Ce2RhN3 (Immm)
functional: DFT-r2SCAN
orbital-resolved DOS at E_F for Ce 5d (eV⁻¹ per Ce atom): 0.19
orbital-resolved DOS at E_F for Ce 4f (eV⁻¹ per Ce atom): 0.77
orbital-resolved DOS at E_F for Rh 4d (eV⁻¹ per Rh atom): 0.53
orbital-resolved DOS at E_F for N 2p (eV⁻¹ per N atom): 0.11

CrNi14Al (P4/mmm)
functional: DFT-r2SCAN
orbital-resolved DOS at E_F for Cr 3d (eV⁻¹ per Cr atom): 0.87
orbital-resolved DOS at E_F for Ni 3d (eV⁻¹ per Ni atom): 0.94
orbital-resolved DOS at E_F for Al 3p (eV⁻¹ per Al atom): 0.18

Ti3Zn2 (I4/mmm)
functional: DFT-r2SCAN
orbital-resolved DOS at E_F for Ti 3d (eV⁻¹ per Ti atom): 1.11
orbital-resolved DOS at E_F for Zn 3d (eV⁻¹ per Zn atom): 0.014

Ti2Ta3W (P-1)
functional: DFT-r2SCAN
orbital-resolved DOS at E_F for Ti 3d (eV⁻¹ per Ti atom): 1.30
orbital-resolved DOS at E_F for Ta 5d (eV⁻¹ per Ta atom): 0.89
orbital-resolved DOS at E_F for W 5d (eV⁻¹ per W atom): 0.45

BaMgAl3 (I-4m2)
functional: DFT-r2SCAN
orbital-resolved DOS at E_F for Ba 5d (eV⁻¹ per Ba atom): 0.52
orbital-resolved DOS at E_F for Al 3p (eV⁻¹ per Al atom): 0.34

Ca2Cu2Si (C2/c)
functional: DFT-r2SCAN
orbital-resolved DOS at E_F for Ca 3d (eV⁻¹ per Ca atom): 0.28
orbital-resolved DOS at E_F for Cu 3d (eV⁻¹ per Cu atom): 0.045
orbital-resolved DOS at E_F for Si 3p (eV⁻¹ per Si atom): 0.17

Y4AgAu2 (R-3m)
functional: DFT-r2SCAN
orbital-resolved DOS at E_F for Y 4d (eV⁻¹ per Y atom): 1.05
orbital-resolved DOS at E_F for Ag 4d (eV⁻¹ per Ag atom): 0.093
orbital-resolved DOS at E_F for Au 5d (eV⁻¹ per Au atom): 0.087

AuAsSe (Cm)
functional: r2SCAN+rVV10
orbital-resolved DOS at E_F for Au 5d (eV⁻¹ per Au atom): 0.065
orbital-resolved DOS at E_F for As 4s (eV⁻¹ per As atom): 0.015
orbital-resolved DOS at E_F for As 4p (eV⁻¹ per As atom): 0.23
orbital-resolved DOS at E_F for Se 4p (eV⁻¹ per Se atom): 0.13

Co2Rh5Ir2 (C2/m)
functional: DFT-r2SCAN
orbital-resolved DOS at E_F for Co 3d (eV⁻¹ per Co atom): 1.06
orbital-resolved DOS at E_F for Rh 4d (eV⁻¹ per Rh atom): 1.00
orbital-resolved DOS at E_F for Ir 5d (eV⁻¹ per Ir atom): 0.94

MnNiAs6 (C2/m)
functional: DFT-r2SCAN
orbital-resolved DOS at E_F for Mn 3d (eV⁻¹ per Mn atom): 1.00
orbital-resolved DOS at E_F for Ni 3d (eV⁻¹ per Ni atom): 0.50
orbital-resolved DOS at E_F for As 4s (eV⁻¹ per As atom): 0.051
orbital-resolved DOS at E_F for As 4p (eV⁻¹ per As atom): 0.24

ScNiZn4 (C2/m)
functional: DFT-r2SCAN
orbital-resolved DOS at E_F for Sc 3d (eV⁻¹ per Sc atom): 0.81
orbital-resolved DOS at E_F for Ni 3d (eV⁻¹ per Ni atom): 0.38
orbital-resolved DOS at E_F for Zn 3d (eV⁻¹ per Zn atom): 0.008

Ti6PtAu (Pm-3)
functional: DFT-r2SCAN
orbital-resolved DOS at E_F for Ti 3d (eV⁻¹ per Ti atom): 0.83
orbital-resolved DOS at E_F for Pt 5d (eV⁻¹ per Pt atom): 0.15
orbital-resolved DOS at E_F for Au 5d (eV⁻¹ per Au atom): 0.093